## hexagonal Zr2NiAs2 (zirconium nickel arsenide) [P63/mmc], (0001) face, outermost layer Zr, subsurface As and, on the other side, outermost layer NiAs, subsurface Zr
r2SCAN results
γ_avg: 2.11 J m⁻²
directionally averaged mean tensile surface stress f: -0.1 N/m

## monoclinic Hg2Ge2AsP3 [C2], point defect H_{i}
r2SCAN, against HSE06's band edges results
defect formation energy of interstitial hydrogen in the +1 charge state for EF at the top of the valence band: 0.71 eV